Calculated properties

Crystal	Symmetry	Method	Result
Mg2InNbO6	R3	DFT-r2SCAN	ab-plane effective electron mass 1.5 m₀; conduction-band effective mass along c 1.5 m₀
CoSO4	P3_121	r2SCAN+U	ab-plane effective electron mass 46 m₀
Tl3ICl2	Immm	r2SCAN+rVV10	conduction-band effective mass along c 0.34 m₀; a-axis electron effective mass 0.35 m₀; electron effective mass along the b axis 0.41 m₀
AlTeBr	P2_1/c	r2SCAN+rVV10	electron effective mass along the b axis 0.74 m₀; electron effective mass at 9° from the normal to the ab plane 0.98 m₀; effective mass of electrons at an angle of 9° to the crystallographic a axis 2.5 m₀
CaHfO3	P4mm	DFT-r2SCAN	ab-plane effective electron mass 0.49 m₀; conduction-band effective mass along c 1.4 m₀
YInSe2	R3m	r2SCAN+rVV10	ab-plane effective electron mass 0.53 m₀; conduction-band effective mass along c 0.42 m₀
USeI	Pmmn	r2SCAN+rVV10	electron effective mass along the b axis 1.6 m₀; a-axis electron effective mass 2.4 m₀; conduction-band effective mass along c 5.0 m₀
Na2UO2Se2	C2/m	DFT-r2SCAN	electron effective mass along the b axis 3.9 m₀
C4H10CaN8O6	P-1	r2SCAN+rVV10	effective mass of electrons at an angle of 3° to the crystallographic b axis 14 m₀; conduction-band effective mass 5° off the bc-plane normal 47 m₀
C5H2AgN5	Pna21	r2SCAN+rVV10	conduction-band effective mass along c 2.1 m₀; a-axis electron effective mass 18 m₀; electron effective mass along the b axis 36 m₀
Li2MnSiO4	Pc	r2SCAN+U	electron effective mass along the b axis 0.50 m₀; effective mass of electrons at an angle of 19° to the crystallographic a axis 0.52 m₀; electron effective mass at 19° from the normal to the ab plane 0.54 m₀
Na3HF2	Immm	DFT-r2SCAN	conduction-band effective mass along c 0.72 m₀; a-axis electron effective mass 0.73 m₀; electron effective mass along the b axis 0.74 m₀